compound, symmetry, functional, L*, CIELAB a*, b* value, C*_ab
tetragonal ordered Hf0.5Ti0.5SiAs, P4mm, r²SCAN, 74, 0.00, -6, 6